PBE0+SOC predicts that orthorhombic Ca2SiO4 (space group Fddd, no. 70) has a Debye temperature Θ_D from the average sound velocity of 560.3 K.
r2SCAN meta-GGA gives tetragonal RePd2Co (space group I4/mmm, no. 139) a Debye temperature Θ_D from the average sound velocity of 398.1 K.
DFT (PBEsol) predicts that Sc5ZrSb6 (space group C2/m) has a Debye temperature Θ_D from the average sound velocity of 296.8 K.
DFT (PBEsol) predicts that orthorhombic Cs2PtSb2 (space group Cmcm, no. 63) has a Debye temperature Θ_D from the average sound velocity of 104.7 K.
SOGGA predicts that orthorhombic ZnSiO3 (space group Amm2, no. 38) (in the unit cell of ZnGeO3) has a Debye temperature Θ_D from the average sound velocity of 466.3 K.
DFT (PBEsol) predicts that rhombohedral Pb4SnSTe4 (space group R3m, no. 160) has a Debye temperature Θ_D from the average sound velocity of 198.6 K.
optPBE-vdW predicts that Ra3BaO4 (space group Cmmm) has a Debye temperature Θ_D from the average sound velocity of 238.3 K.
DFT (PBEsol) gives monoclinic Pb3CdSn2S6 (space group C2/m, no. 12) a Debye temperature Θ_D from the average sound velocity of 228.2 K.
DFT (PBEsol) predicts that tetragonal ordered W0.5Mo0.5Si (space group P4mm, no. 99) has a Debye temperature Θ_D from the average sound velocity of 552.4 K.
DFT (PBEsol) gives MoRh2Zn (space group I4/mmm) a Debye temperature Θ_D from the average sound velocity of 387.9 K.
DFT (PBEsol) gives orthorhombic Rb2K3LiO2Te (space group Pmm2, no. 25) a Debye temperature Θ_D from the average sound velocity of 182.6 K.
rev-vdW-DF2 predicts that ZrTaC2 (space group R-3m) (1 + 1 superlattice) has a Debye temperature Θ_D from the average sound velocity of 643.2 K.